Simulation summary

We ran r2SCAN on Rh2TiHfSb2 (space group Pm) and found that its me* (DOS) is 0.82 m0, its conduction-band effective DOS at room temperature is 1.9e+19 cm⁻³, its energy difference between the first and second conduction bands is 0.07 eV, its hole effective mass mp* is 0.72 m0, its density of states effective mass of holes is 2.3 m0 and its effective density of states in the valence band at room temperature is 8.7e+19 cm⁻³. When Ba4PdBi2Sb2 (space group C2/m) is calculated with r²SCAN+rVV10, the me* (DOS) is 1.2 m0, the conduction-band effective DOS at room temperature is 3.2e+19 cm⁻³, the energy difference between the first and second conduction bands is 0.29 eV, the hole effective mass mp* is 0.30 m0, the density of states effective mass of holes is 0.35 m0 and the effective density of states in the valence band at room temperature is 5.2e+18 cm⁻³. We ran r²SCAN+rVV10 on UO2(H2PO2)2·H2O (space group P2_1/c) and found that its me* (DOS) is 49 m0, its conduction-band effective DOS at room temperature is 8.6e+21 cm⁻³, its energy difference between the first and second conduction bands is 0.00 eV, its hole effective mass mp* is 4.5 m0, its density of states effective mass of holes is 3.6 m0 and its effective density of states in the valence band at room temperature is 1.7e+20 cm⁻³. When Sr2NbN3 (space group C2/c) is calculated with r2SCAN, the me* (DOS) is 4.3 m0, the conduction-band effective DOS at room temperature is 2.2e+20 cm⁻³, the energy difference between the first and second conduction bands is 0.00 eV, the hole effective mass mp* is 2.5 m0, the density of states effective mass of holes is 2.8 m0 and the effective density of states in the valence band at room temperature is 1.2e+20 cm⁻³. We ran r2SCAN on Pd2HgCsF8 (space group P-1) and found that its me* (DOS) is 14 m0, its conduction-band effective DOS at room temperature is 1.2e+21 cm⁻³, its energy distance to the next-lowest conduction band with the same spin orientation is 1.51 eV, its energy distance to the bottom of the conduction band of opposite spin is 1.37 eV, its hole effective mass mp* is 16 m0 and its density of states effective mass of holes is 6.6 m0. When Cd3Na2Si3O10 (space group C2/c) is calculated with r2SCAN, the me* (DOS) is 0.42 m0, the conduction-band effective DOS at room temperature is 6.8e+18 cm⁻³, the energy difference between the first and second conduction bands is 1.41 eV, the hole effective mass mp* is 4.0 m0, the density of states effective mass of holes is 5.9 m0 and the effective density of states in the valence band at room temperature is 3.6e+20 cm⁻³. When Fr5ReO6 (space group C2/m) is calculated with r2SCAN, the me* (DOS) is 0.41 m0, the conduction-band effective DOS at room temperature is 6.6e+18 cm⁻³, the energy difference between the first and second conduction bands is 0.59 eV, the hole effective mass mp* is 6.7 m0, the density of states effective mass of holes is 10 m0 and the effective density of states in the valence band at room temperature is 8.5e+20 cm⁻³. When VInMgS4 (space group Imma) is calculated with r2SCAN, the me* (DOS) is 2.0 m0, the conduction-band effective DOS at room temperature is 7.3e+19 cm⁻³, the energy distance to the next-lowest conduction band with the same spin orientation is 0.34 eV, the hole effective mass mp* is 2.9 m0, the density of states effective mass of holes is 4.6 m0 and the effective density of states in the valence band at room temperature is 2.5e+20 cm⁻³.